Formula; Symmetry; Theory; Result
Hf2Au; I4/mmm; PET-OMAD-S (machine-learned potential); "cell volume V 119.1 Å³; number of atoms in the cell 6"
IrCo2Ga3; P4/mmm; r²SCAN; "cell volume V 74.53 Å³; number of atoms in the cell 6"
Mg2TiGeO6; R3; RPBE; cell volume V (hexagonal axes, 30 atoms) 322.7 Å³
zinc-blende Si0.5Ge0.5; -; rSCAN; unit cell volume (8 atoms) 171.4 Å³
Fe3Pt3Sb2As; P-6; r²SCAN; "volume of the unit cell (9 atoms) 158.5 Å³; volume per atom 17.61 Å³"
LiH2N; P-42_1m; r²SCAN+D3(BJ); "unit cell volume 57.88 Å³; number of atoms in the cell 8"
MoSn2S5Se; P3m1; rev-vdW-DF2; "cell volume V 194.4 Å³; number of formula units Z 1"
diboron trioxide; P1; r²SCAN; conventional cell volume (Z = 16) 591.2 Å³
MgCu7S5Se3; P3m1; r²SCAN; unit cell volume (16 atoms) 302.4 Å³
MgCdGe2P4; I-4; r²SCAN; "volume of the unit cell 355.8 Å³; number of formula units Z 2"
CSi3; P3m1; PBEsol; "cell volume V 58.25 Å³; number of formula units Z 1"
LaNi2Sn2; I4/mmm; r²SCAN; unit cell volume (Z = 2) 208.3 Å³
In2Ga3As4P; Cm; r²SCAN; "conventional cell volume 487.3 Å³; number of formula units Z 2"
Ca2Ge; Pnma; r²SCAN+rVV10; "unit-cell volume (12 atoms) 329.2 Å³; volume per atom 27.43 Å³"
Ca2Mg3La; P4/mmm; SevenNet-0 (machine-learned potential); "volume of the conventional unit cell (6 atoms) 187.2 Å³; volume per atom 31.21 Å³"
Co2NiAl; I4/mmm; SevenNet-0 (machine-learned potential); "conventional cell volume 90.87 Å³; number of atoms in the cell 8"
kieserite-type MgSeO4·H2O; -; PBEsol; "conventional cell volume 387.0 Å³; number of formula units Z 4"
Lu2MoO6; P321; r²SCAN+U; "volume of the conventional unit cell 344.5 Å³; number of atoms in the cell 27"
TiCoPtCu; F-43m; PBEsol; unit-cell volume (Z = 4) 205.7 Å³
Cd2Zn2SeSTe2; P3m1; Stillinger-Weber (force field); "cell volume 218.5 Å³; number of formula units Z 1; volume per atom 27.31 Å³"
Ga3NPAs; Imm2; SevenNet-0 (machine-learned potential); "volume of the conventional unit cell (Z = 2) 222.5 Å³; volume per atom 18.54 Å³"
KNi3As2; C2/m; r²SCAN; unit cell volume (24 atoms) 423.4 Å³
CuFe2GaTe4; I-42m; r²SCAN+rVV10; volume of the conventional unit cell (16 atoms) 434.4 Å³
Cu2MgGeSe4; I-4; HSE06; volume of the unit cell (Z = 2) 367.1 Å³